Computed values

| Formula | Symmetry | Theory | Remark | Result |
|---|---|---|---|---|
| Ca₆InAsO₂ | #225 | r2SCAN | - | unit cell volume 866.0 Å³; number of atoms in the cell 40 |
| Y₄Sb₂PBi | #123 | PBEsol | - | unit cell volume (8 atoms) 219.2 Å³; volume per atom 27.40 Å³ |
| Mg₂PdAg | #225 | r2SCAN | - | conventional cell volume 268.3 Å³; number of atoms in the cell 16 |
| Sn₂SSe₃ | #7 | r2SCAN+D3(BJ) | - | conventional cell volume (12 atoms) 306.0 Å³ |
| CuScGeS₄ | #82 | LDA | - | cell volume V (Z = 2) 295.4 Å³ |
| CuIn₃ | #11 | PBEsol | - | volume of the unit cell 168.7 Å³; number of formula units Z 2; volume per atom 21.08 Å³ |
| In₃GaTeSe₃ | #6 | MACE-MPA-0+D3(BJ) (machine-learned potential) | - | unit cell volume 481.6 Å³; number of formula units Z 2 |
| Re₃S₅Se | #156 | rev-vdW-DF2 | doubtful: it relaxed to a cell whose proportions differ from the given one's by over 8% | conventional cell volume (9 atoms) 160.3 Å³; volume per atom 17.81 Å³ |
| platinum | - | LDA | - | unit-cell volume (4 atoms) 58.87 Å³ |
| Ir₂AgZn₆Al | #166 | r2SCAN+rVV10 | - | conventional cell volume (hexagonal axes) 416.1 Å³; number of atoms in the cell 30; volume per atom 13.87 Å³ |
| FeCo4Pd | P2/m | PET-OMat-S (machine-learned potential) | - | unit cell volume 71.33 Å³; number of atoms in the cell 6 |
| LuNi2Si2 | I4/mmm | HSEsol | - | unit cell volume (10 atoms) 139.9 Å³; volume per atom 13.99 Å³ |
| Sb₃Ga₄As₇ | #160 | PET-MAD-S 1.6 (machine-learned potential) | doubtful: the cells may differ in a second way, such as a distortion that only some of them made, so their differences needn't come from the stated change | cell volume V (hexagonal axes) 1035 Å³; number of formula units Z 3 |
| ZrNi₃Ge₂ | #62 | r2SCAN | - | conventional cell volume 335.8 Å³; number of formula units Z 4 |
| LiTl₂NiF₆ | #225 | PBE+U | - | unit cell volume (40 atoms) 532.4 Å³ |
| Ni₆PtGa | #123 | PBEsol | - | unit cell volume (Z = 1) 91.20 Å³; volume per atom 11.40 Å³ |
| SiO2 | C2/c | PBE | - | conventional cell volume (Z = 8) 372.1 Å³ |
| AgCu₂Pt | #119 | LDA | - | cell volume (8 atoms) 106.6 Å³ |
| YInN2 | P4/mmm | PBE | - | unit cell volume (Z = 1) 56.15 Å³; volume per atom 14.04 Å³ |
| rhombohedral perovskite cesium germanium bromide | - | PBEsol | - | cell volume V (hexagonal axes, Z = 3) 496.1 Å³ |
| Ni₃Au₂Bi | #187 | BEEF-vdW | - | unit cell volume 107.0 Å³; number of formula units Z 1 |
| Ba₃Fe₂WO₉ | #186 | r2SCAN | - | unit cell volume (Z = 2) 407.7 Å³ |
| TiPt₂SSe₅ | #156 | GFN1-xTB (tight binding) | doubtful: it relaxed to a cell whose proportions differ from the given one's by over 8% | unit cell volume (Z = 1) 164.4 Å³ |
| Rb₂LiNbO₄ | #36 | r2SCAN | - | volume of the unit cell (32 atoms) 590.1 Å³ |
| Nb₂SeSBr₂ | #44 | r2SCAN | - | unit cell volume (Z = 4) 564.0 Å³ |
| chiolite (Na₅Al₃F₁₄) | - | HSE06 | - | unit cell volume 519.2 Å³; number of formula units Z 2 |
| Pd₄ZnCuAl₂ | #65 | r2SCAN | - | unit-cell volume 220.8 Å³; number of atoms in the cell 16 |
| K₅AuO₂Br₂ | #55 | r2SCAN+rVV10 | - | unit-cell volume (Z = 2) 507.4 Å³ |
| TiTaW2 | Cmm2 | PBEsol | - | volume of the unit cell (8 atoms) 129.7 Å³ |
| MgCdO₂ | #166 | r2SCAN+D4 | - | conventional cell volume (hexagonal axes) 133.0 Å³; number of formula units Z 3; volume per atom 11.08 Å³ |
| YAl₄N₅ | #166 | SevenNet-0 (machine-learned potential) | - | unit cell volume (hexagonal axes, 30 atoms) 292.6 Å³ |
| NaGaGeSe₂S₂ | #5 | vdW-DF3-opt2 | - | unit-cell volume (14 atoms) 355.1 Å³ |